Computed values

Cu3CdO4 in Pm-3n
functional: r²SCAN+U
net magnetization: 0.00 Bohr magnetons per atom

D03 Fe3Ga in Fm-3m, +2.25% shear strain between [001] and [110]
functional: r²SCAN
net magnetization: 1.92 Bohr magnetons per atom

triclinic Ni₅Sr₅NaO₁₅ in P1
functional: r²SCAN+U
net magnetization: 0.04 Bohr magnetons per atom

cubic GaMnCrMo in F-43m
functional: r²SCAN
net magnetization: 1.29 Bohr magnetons per atom

monoclinic Nb₁₀LiO₁₈ in P2₁/c
functional: r²SCAN
net magnetization: 0.00 Bohr magnetons per atom

cubic SnNpK₂O₆ in Fm-3m
functional: r²SCAN+U
net magnetization: 0.00 Bohr magnetons per atom

monoclinic ZrCrCuS₄ in P2
functional: r²SCAN
net magnetization: 0.00 Bohr magnetons per atom

monoclinic Zn₁₆Si₁₆Sb₃₁As in C2
functional: HSEsol
net magnetization: 0.00 Bohr magnetons per atom

CoCu8 in I4/mmm, on the lattice of CoNi8
functional: r²SCAN+rVV10
net magnetization: 0.19 Bohr magnetons per atom

trigonal Bi₂SnAgRb in P-3m1
functional: r²SCAN+rVV10
net magnetization: 0.00 Bohr magnetons per atom

orthorhombic TaGd₂CeO₇ in Cmcm
functional: r²SCAN+U
net magnetization: 0.00 Bohr magnetons per atom

chalcopyrite InAgSe₂ in I-42d
functional: HSE06+D3
net magnetization: 0.00 Bohr magnetons per atom

monoclinic OsICl₆ in C2/m
functional: r²SCAN+rVV10
net magnetization: 0.00 Bohr magnetons per atom

trigonal VSb₂O₆ in P-31m
functional: r²SCAN+U
net magnetization: 0.00 Bohr magnetons per atom

tetragonal ReFeSr₂O₆ in I4/m
functional: r²SCAN
net magnetization: 0.30 Bohr magnetons per atom
observed: saturation moment per atom = 0.26 μB (double perovskite, 4.2 K, at 5 T)

monoclinic B₃N₃H₂ in P2₁/m
functional: r²SCAN+rVV10
net magnetization: 0.00 Bohr magnetons per atom

orthorhombic Ti₃Ge in Cmcm
functional: r²SCAN
net magnetization: 0.00 Bohr magnetons per atom

cubic PdNi₄Hf in F-43m
functional: r²SCAN
net magnetization: 0.20 Bohr magnetons per atom

tetragonal MnLiCsTe₂ in I-4m2, +1.6% biaxial strain in (001), no Poisson relaxation
functional: MS-B86bl
remark: not the ground state
net magnetization: 1.00 Bohr magnetons per atom

monoclinic NiAgCaF₆ in C2/c
functional: r²SCAN+U
net magnetization: 0.11 Bohr magnetons per atom

Ti3MoC4 in I4/mmm
functional: r²SCAN
net magnetization: 0.00 Bohr magnetons per atom

orthorhombic Bi₁₃Sc₂₆La in Amm2
functional: r²SCAN+rVV10
remark: the magnetic order is undecided
net magnetization: 0.16 Bohr magnetons per atom

La8CoPdPt2 in P2/m
functional: r²SCAN
net magnetization: 0.05 Bohr magnetons per atom

monoclinic FeCeCsS₃ in P2₁/m
functional: r²SCAN+rVV10
net magnetization: 0.00 Bohr magnetons per atom

orthorhombic Ta₂YO₅N in Pnma
functional: r²SCAN
net magnetization: 0.00 Bohr magnetons per atom

monoclinic VHfSi₂O₇ in C2
functional: AM05
net magnetization: 0.27 Bohr magnetons per atom

W2Fe3Co in P63/mmc
functional: r²SCAN
net magnetization: 1.56 Bohr magnetons per atom

trigonal PtCo₂ in P-3m1
functional: optB86b-vdW
net magnetization: 1.24 Bohr magnetons per atom

ZrTi6Sn6 in P6/mmm
functional: r²SCAN
net magnetization: 0.00 Bohr magnetons per atom

hexagonal Cr₃Li₂SbO₈ in P6₃mc
functional: r²SCAN+U
net magnetization: 0.00 Bohr magnetons per atom

orthorhombic AgF₂ in Pbcn
functional: r²SCAN+rVV10
net magnetization: 0.00 Bohr magnetons per atom

tetragonal ZnFeLa₂N in P4/mmm
functional: r²SCAN
net magnetization: 0.00 Bohr magnetons per atom